First-principles data

- Ba2Cl6Co [P21/c]: r2SCAN+U+rVV10 total magnetic moment per atom 0.00 μ_B/atom
- SrPbCdO2Br2 [Cm]: HSE06 calculated minimum direct energy gap 3.87 eV, calculated band-gap energy (incl. SOC) 3.60 eV, calculated direct band gap with SOC 3.67 eV
- NbPt6Ti [P4/mmm]: PBEsol calculated bandgap energy 0.00 eV
- Br2SSc2(0001) surface [R-3m]: r2SCAN+D4 surface energy σ 0.10 J m-2
- chalcopyrite zinc germanium arsenide, based on the r2SCAN crystal structure: QSGW with the vertex calculated bandgap energy 1.17 eV; vs experiment: band gap 1.15 eV (chalcopyrite, at Γ)
- Al2MgSe2Te2 [C2], free holes: HSE06 with spin–orbit coupling Seebeck coefficient (1e+18 cm⁻³ doping, 900 K) 727 μV K⁻¹, Seebeck coefficient (1e+19 cm⁻³ doping, 900 K) 529 μV K⁻¹, Seebeck coefficient (1e+20 cm⁻³ doping, 900 K) 333 μV K⁻¹, Seebeck coefficient (1e+21 cm⁻³ doping, 900 K) 142 μV K⁻¹
- CuF6Ga [R-3], at 600 kelvin: r²SCAN percentage ratio of third-order to harmonic forces under classical thermal sampling 27, 100 × τ_4ph⁻¹/τ_total⁻¹ for heat-carrying modes 11, coherence contribution to lattice thermal conductivity in percent 9
- Cs3PSe7Sn [P-1]: r2SCAN+rVV10 single-crystal elastic constant C11 27.9 GPa, single-crystal elastic constant C12 5.5 GPa, single-crystal elastic constant C13 6.7 GPa, single-crystal elastic constant C22 23.5 GPa, single-crystal elastic constant C23 14.7 GPa, single-crystal elastic constant C33 25.1 GPa
- Mn3Fe2Nb(PO4)6 [P1]: HSE06 calculated bandgap energy 1.69 eV
- Zr3ReAl3Si2 [P-62m]: LDA calculated bandgap energy 0.00 eV
- Ag14AlCo [Cmmm]: LDA (remark: doubtful: it includes the strain energy of another functional's geometry) ΔHf 0.07 eV atom⁻¹
- Zn2In2S5 [R3m]: r2SCAN+rVV10 and r2SCAN strongest IR peak position 226 cm⁻¹, intensity of the strongest IR band 729 km/mol, total infrared absorption intensity 3097 km/mol, highest LO frequency of the IR-active modes 409 cm⁻¹
- RuB [P-6m2]: r²SCAN atomic volume 10.1 A^3/atom
- RhSbTe4 [P2/m]: HSE06 calculated electronic band gap of a single layer 0.19 eV
- Be2CuGaSe4 [I-42m]: r²SCAN lattice thermal conductivity along the a axis at 300 K from the Boltzmann transport equation with r2SCAN 17.82 W/(m K), κ_lat,b (300 K, BTE, r2SCAN) 17.82 W/(m K), κph ∥ c (300 K, BTE, r2SCAN) 15.25 W/(m K), r2SCAN BTE mean free path Λ50 at 50% thermal conductivity accumulation at 300 K 177.7 nm, mean κ_lat at 300 K with no phonon–isotope scattering (r2SCAN phonon BTE) 17.69 W/(m K), proportion of heat-carrying phonon scattering due to four-phonon interactions in an r2SCAN BTE calculation at 300 K 9.3 %
- Cu4Zn3 [Immm]: r²SCAN (remark: metallic, and in good metals electrons carry most of the heat) B/G ratio 3.42, compressional wave velocity 4.70 km s⁻¹, S-wave velocity VS 2.16 km s⁻¹, mean sound speed 2.43 km s⁻¹, characteristic Debye temperature Θ 313 K, minimum lattice thermal conductivity 0.94 W/(m K)